Rh3SbTe3 (#8)
functional: DFT-r2SCAN
unit cell volume: 304.9 Å³
number of formula units Z: 2

CdPt5P (#123)
functional: r²SCAN+SOC
unit-cell volume: 109.8 Å³
number of formula units Z: 1
volume per atom: 15.68 Å³

rhombohedral BiAlO3
functional: MACE-MPA-0 (machine-learned potential)
unit cell volume (hexagonal axes, 30 atoms): 348.5 Å³
volume per atom: 11.62 Å³

C16H11Cl7CoN3 (P-1)
functional: r²SCAN+rVV10
unit-cell volume: 943.9 Å³
number of formula units Z: 2
volume per atom: 12.42 Å³

TiIrO4 (#65)
functional: MACE-MPA-0 (machine-learned potential)
volume of the conventional unit cell (Z = 2): 133.1 Å³
volume per atom: 11.09 Å³

Ba3Bi2O8 (R-3m)
functional: DFT-r2SCAN
unit cell volume (hexagonal axes): 724.6 Å³
number of atoms in the cell: 39
volume per atom: 18.58 Å³

Rb3Li3ZnCd2S6 (#22)
functional: DFT-HSE06
volume of the conventional unit cell: 1427 Å³
number of formula units Z: 4
volume per atom: 23.79 Å³

Hf2Ti6C5 (#166)
functional: SevenNet-l3i5 (machine-learned potential)
conventional cell volume (hexagonal axes, Z = 3): 512.5 Å³
volume per atom: 13.14 Å³

NiScRhO5 (#139)
functional: r²SCAN+U
unit cell volume: 409.9 Å³
number of formula units Z: 4

Pd4Au3Al (#139)
functional: PET-OMat-S (machine-learned potential)
unit-cell volume: 257.1 Å³
number of formula units Z: 2

CdSnCl6 (R-3)
functional: DFT-PBEsol
volume of the conventional unit cell (hexagonal axes, Z = 3): 589.0 Å³

LiTiOF3 (#4)
functional: r²SCANh
cell volume (12 atoms): 127.9 Å³
volume per atom: 10.66 Å³

B3 AlP
functional: PBE+D3
cell volume V: 166.0 Å³
number of atoms in the cell: 8
volume per atom: 20.75 Å³

SrMnGe (#129)
functional: r²SCAN+rVV10
volume of the conventional unit cell (Z = 2): 142.3 Å³

ordered KTa0.5Nb0.5O3 (#38)
functional: DFT-PBEsol
unit cell volume: 392.7 Å³
number of atoms in the cell: 20
volume per atom: 19.63 Å³

Si6GeSn5 (#8)
functional: PBE+D3(BJ)
unit cell volume (24 atoms): 669.7 Å³